Calculated properties

At the r2SCAN meta-GGA level, ZrTiMoIr intermetallic (F-43m) shows a states at Fermi level with spin-orbit coupling of 0.89 per eV per atom.
According to HSE06 hybrid DFT, Ga2FeAsS3 (Cm) (remark: not the ground state) has a calculated band gap of 1.01 eV.
At the r²SCAN+U level, Sr2InMoO6 (strontium indium molybdenum oxide) (P2_1/c) shows an energy above hull of 8 meV/atom and a density of 6.03 g/cm³.
At the r2SCAN meta-GGA level, Ca10Si3O12(SO4)3F2 (Pm) shows a net magnetic moment of 0.00 μB/atom.
According to r²SCAN+rVV10, K3PrBi2Se6 (potassium praseodymium bismuth selenide) (C2/m) has a mean electron effective mass of 0.62 m_e.
At the r²SCAN + SOC level, free carriers (electrons) in BaMo2O4(PO4)2 (P2_1/c) (remark: The electrons are so heavy that they may hop rather than move in bands, which the calculation assumes) shows a highest power factor over relaxation time (300 K) of 10 ×10¹⁰ W/(m K² s), a highest power factor over relaxation time (600 K) of 13 ×10¹⁰ W/(m K² s) and a highest power factor over relaxation time (900 K) of 13 ×10¹⁰ W/(m K² s).
At the r2SCAN meta-GGA level, BaAl4S7 (barium aluminum sulfide) (Pmn2_1) (at 300 K) shows a cubic forces at classical thermal displacements percent of harmonic of 17, a four phonon percent of heat carrying phonons scattering of 14 and a tunnelling percent of conductivity of 23.
According to r2SCAN meta-GGA, the (010) face of SrV2O6 (strontium vanadium oxide) (Pnma) has a surface energy of 0.63 J/m2.
According to r2SCAN meta-GGA, the (111) face of Sr2BiIrO6 (strontium bismuth iridium oxide) (P2_1/c) (O-terminated, with O and 2 O beneath) has an outer atoms move out from slab middle (O) of -0.49 Å.
According to r2SCAN meta-GGA, Pd2PtBi2 intermetallic (R-3m) has a mean Bader basin volume (Pd) of 18.8 Å³, a mean Bader basin volume (Pt) of 22.7 Å³ and a mean Bader basin volume (Bi) of 23.0 Å³.
At the r2SCAN meta-GGA level, SmPS4 (I4_1/acd) shows an electrons per atom (filled shells, Sm 5d) of 1.7, an electrons per atom (filled shells, P 3p) of 2.8, an electrons per atom (filled shells, S 3p) of 4.6 and a band centre from the valence band top (filled shells, S 3p) of -2.19 eV.
At the AM05 level, pyrite-type GeN2 (remark: without LO-TO splitting) shows a highest zone-center phonon frequency of 1006 cm-1.